Simulation summary

Calculations on Cu₂Au₇ [P6̄2m, hexagonal] with r2SCAN yield a Fermi-level density of states of 0.26 per eV per atom.
With r2SCAN, we obtain for ScWMo [Imma] a Fermi-level density of states of 1.04 per eV per atom.